At the r²SCAN level, La2MgNi4Sb3 [P-4m2] shows a resistivity times mean free path along worst axis of 30.5 ×10⁻¹⁶ Ω m².
At the r²SCAN level, HfZr3O8 [P-1] shows a mean phonon frequency (Hf) of 163 cm-1, a mean phonon frequency (Zr) of 235 cm-1 and a mean phonon frequency (O) of 451 cm-1.
At the r²SCAN level, Pd5GaBi [P4/mmm] shows an interband ε2 (3 eV) of 11 and an interband ε2 (5 eV) of 5.8.
At the GGA-PBEsol level, InCu2Au [P4/mmm] shows an elastic constant C33 of 149.2 GPa, an elastic constant C44 of 61.31 GPa, a Drude plasma energy (mean over directions) of 8.567 eV, a Drude plasma energy (in the basal plane) of 8.621 eV, a Drude plasma energy (along c) of 8.456 eV and a resistivity times mean free path, ρλ (mean over directions) of 8.235 10⁻¹⁶ Ω m².
According to r²SCAN, a (110) slab of L12 Ir3V (top layer VIr, then 2 Ir and, on the other side, top layer 2 Ir, then VIr) has a mean surface energy of 3.27 J/m² and a mean tensile surface stress averaged over directions of 2.3 N/m.
According to GGA-PBEsol, Ag6Cu6La [Immm] has a volume of 15.5 Å³/atom.
According to r²SCAN+rVV10, C7H14Cl2N6OS2 [P-1] has a nearest neighbours (H–O) of 0.98 Å, a nearest neighbours (H–N) of 1.01 Å, a nearest neighbours (C–H) of 1.08 Å, a nearest neighbours (C–N) of 1.31 Å, a nearest neighbours (C–S) of 1.76 Å and a nearest neighbours (H–Cl) of 2.08 Å.
According to r²SCAN+rVV10, Pb2Cu3O2(NO3)2(SeO3)2 [Cmc21] has a shear modulus of 16.9 GPa, a Young's modulus of 45.4 GPa, a Poisson ratio of 0.34, a density of 5.03 g/cm³, a hydrostatic bulk modulus of 44.7 GPa and a universal anisotropy index of 0.88.
According to r²SCAN+rVV10, Sr4SbAsBr2 [P2/m] has a mean electron effective mass of 0.43 m_e.
At the r²SCAN and HSE06 level, YCu3O6H6Cl3 [P-3m1] shows a static dielectric constant of 13.6.
According to GGA-PBEsol, D1a WNi4 has a lowest optical phonon at the zone centre (negative if imaginary) of 182.2 cm⁻¹.
According to r²SCAN, SmPS [Pnma] (remark: 4f levels left out) has an energy above hull of 0.0 meV/atom and a density of 5.58 g/cm³.
At the HSE06 with spin-orbit coupling where it matters, averaged at 300 K, over all directions level, ordered In0.5Ga0.5N [Pna21] shows a mean hole mass in HSE06 of 1.42 mₑ.
According to r²SCAN, GaNi6Te2 [I4mm] has a width of hyperbolic range of 0.00 eV and a mean interband ε2 from 800 to 2500 nm of 49.
According to r²SCAN+rVV10 with HSE06 band edges, Se on Te's site in Rb2Te3 [Pnma] (site 4c at 0.01 0.25 0.7) has a transition level above valence band (0/-2) of 1.27 eV and a transition level below conduction band (0/-2) of 0.11 eV.
At the r²SCAN+rVV10 with HSE06 band edges level, nitrogen incorporated on the tellurium sublattice in GaGeTe [R-3m] (at the chemical potential limit most favorable to the defect) shows a formation energy with Fermi level at valence band top (charge 0) of 1.97 eV and a formation energy with Fermi level at valence band top (charge -1) of 1.99 eV.
According to r²SCAN, Pd8SbAs2 [C2/m] has a shear modulus of 32.4 GPa, a Young's modulus of 90.5 GPa, a Poisson ratio of 0.40, a density of 10.7 g/cm³, a hydrostatic bulk modulus of 146 GPa and a universal anisotropy index of 1.0.
According to r²SCAN, SnIn4Mg4 [I4/mmm] has a lattice constant a of 9.812 Å, a lattice constant c of 4.398 Å, a density of 5.297 g/cm³, a mean distance to the nearest neighbour of 3.167 Å and a shortest distance between two atoms of 3.164 Å.
At the r²SCAN level, HfCuSi2 [P4/nmm] shows a field gradient Vzz (Hf) of -0.17 ×10²¹ V/m², a field gradient's asymmetry (Hf) of 0.00, a quadrupole coupling size (Hf) of 13.9 MHz, a highest NQR line (Hf) of 2.98 MHz, a field gradient Vzz (Cu) of 0.92 ×10²¹ V/m² and a field gradient's asymmetry (Cu) of 0.00.
At the r²SCAN level, Ti5B2Bi [I4/mcm] shows a magnetisation of 0.20 T and a spin polarisation at Fermi level of -45 %.
According to r²SCAN with HSE06 band edges, Mg vacancy in Mg2CdZnS4 [I-42m] (in the growth that favours it most) has a formation energy with Fermi level at valence band top (charge -2) of 5.66 eV.
At the r²SCAN level, Cr4MnCoS8 [F-43m] shows an isochoric specific heat at 298 K of 0.530 J/(g K).
At the r²SCAN+rVV10 level, VZr2Te6 [C2/m] shows a nearest neighbours (V–Te) of 2.78 Å and a nearest neighbours (Zr–Te) of 2.83 Å.
At the r²SCAN+U level, C-type VP3O9 shows a nearest neighbours (P–O) of 1.48 Å and a nearest neighbours (V–O) of 1.97 Å.